| compound | space group | case | lab value | functional | result |
|---|---|---|---|---|---|
| CdCu2SiS4 | I-42m, tetragonal | - | CdCu2SiS4 (orthorhombic, Pmn21): band gap 2.45 eV | WC | calculated lowest direct bandgap 0.938 eV |
| Sn6SiO8 | F-43m | at 5 GPa | - | DFT (PBEsol) | calculated lowest direct bandgap 1.132 eV |
| Hg5ZnSe5Te | P3 | +1% biaxial strain in the (0001) plane | - | r2SCAN50 | calculated lowest direct bandgap 2.407 eV |
| SnCdTlKSe4 | I222, orthorhombic | at the lattice parameters of KTlCdSnTe4 | - | sX-LDA | calculated lowest direct bandgap 2.468 eV |
| CdLi2GeS3Se | Cm, monoclinic | - | - | HSEsol | calculated lowest direct bandgap 3.008 eV |
| Sc3K3Se2STe3 | Cm, monoclinic | - | - | DFT-LDA | calculated lowest direct bandgap 1.295 eV |
| AlInB2P4 | Pmm2, orthorhombic | under 2.5 GPa pressure | - | GW (G0W0 from HSE06) | calculated lowest direct bandgap 1.316 eV |
| lutetium yttrium bismuth oxide (Lu2YBiO6) | R3, rhombohedral | - | - | rev-vdW-DF2 | calculated lowest direct bandgap 3.212 eV |
| C3Cl3N3 | C2/c, monoclinic | - | - | HSE06+D3(BJ) | calculated lowest direct bandgap 5.470 eV |
| zinc germanate | I-42d, tetragonal | under 2.5 GPa pressure | Zn2GeO4 (willemite, R-3) at ambient pressure: band gap 4.6 eV | DD-r2SCANH | calculated lowest direct bandgap 5.048 eV |
| Sn6H18F2N2Pd | C2/m, monoclinic | under 6 GPa pressure | - | DFT-LDA | calculated lowest direct bandgap 1.562 eV |
| PbZn5S4Te2 | R3 | - | - | DFT (PBEsol) | calculated lowest direct bandgap 2.006 eV |
| Li2O8IBr | I-4m2, tetragonal | - | - | HSE06 hybrid DFT | calculated lowest direct bandgap 4.586 eV |
| actinium yttrium thallium telluride (Ac2YTl3Te6) | C2/m, monoclinic | (010)-plane biaxial strain: +2%, cell clamped out of plane | - | r2SCAN meta-GGA | calculated lowest direct bandgap 2.021 eV |
| barium yttrium silver telluride (BaYAgTe3) | Cmcm, orthorhombic | - | - | HSE06 hybrid DFT | calculated lowest direct bandgap 1.706 eV |
| ZnCd3SSe3 | P3m1, trigonal | - | - | HSE06 hybrid DFT | calculated lowest direct bandgap 1.629 eV |
| calcium magnesium selenide (CaMg5Se6) | C2/m, monoclinic | under biaxial strain of -0.5% in the (100) plane | - | HSE06 hybrid DFT | calculated lowest direct bandgap 3.412 eV |
| SnSe2 | R-3m | +2% uniaxial strain along [11-20] | unstrained SnSe2 (CdI2 type (C6), P-3m1): smallest direct gap 1.62 eV (direct transition, optical absorption) | rMS-RPBEl | calculated lowest direct bandgap 0.853 eV |
| ordered InP0.2As0.8 | Imm2, orthorhombic | - | - | r2SCAN meta-GGA | calculated lowest direct bandgap 0.242 eV |
| ReO3-type tungsten trioxide | - | under +3% shear between [110] and [001] | unstrained WO3 (P21/c): smallest direct gap 3.5 eV (direct optical gap, photoelectrochemical) | HSE06 hybrid DFT | calculated lowest direct bandgap 2.731 eV; strain energy Es 2.975 meV per atom; τ_shear 2.329 GPa |
| magnesium aluminum bismuth oxide (Mg2AlBiO6) | R3, rhombohedral | under biaxial strain of -0.8% in the (0001) plane | - | HSEsol | calculated lowest direct bandgap 3.325 eV |
| C3NH5Br | P-1 | sheet, 2 layers | - | r2SCAN+rVV10 | calculated lowest direct bandgap 4.106 eV |
| PNO | I212121, orthorhombic | under biaxial strain of +1% in the (010) plane | - | r2SCAN meta-GGA | calculated lowest direct bandgap 6.296 eV |
| mercury gallium chloride (HgGaCl4) | P-1, triclinic | uniaxially strained by -1.2% along [100] | - | GW (G0W0 from r2SCAN) | calculated lowest direct bandgap 5.366 eV |
| intermetallic LiNbPtCd | F-43m, cubic | - | - | HSE06 hybrid DFT | calculated lowest direct bandgap 1.308 eV |
| palladium platinum tin sulfide (PdPtSn2S8) | P-1, triclinic | under biaxial strain of +3.6% in the (100) plane | - | r2SCAN0 | calculated lowest direct bandgap 2.203 eV |
| calcite-type cadmium carbonate | - | - | - | M08-HX | calculated lowest direct bandgap 8.806 eV |
| Al7N3Sb4 | R3 | - | - | HSE06 hybrid DFT | calculated lowest direct bandgap 1.464 eV; mh* (harmonic average over directions) 0.829 m_e |
| aluminum nitride | - | under +3.38% shear between [11-20] and [1-100] | unstrained AlN (hexagonal, P63mc): band gap 6.28 eV (0 K) | DFT (PBEsol) | calculated lowest direct bandgap 4.055 eV |
| Cd4Cl3FAt4 | I-42m, tetragonal | - | - | r2SCAN+D3(BJ) | calculated lowest direct bandgap 1.137 eV |
| Cs5HF4 | I4/m, tetragonal | (110) surface, 6.7 Å thick film | - | HSE12s | calculated lowest direct bandgap 3.793 eV |
| SnB2TiO6 | R-3, rhombohedral | under biaxial strain of -1.6% in the (11-20) plane | - | HSE06 hybrid DFT | calculated lowest direct bandgap 3.055 eV |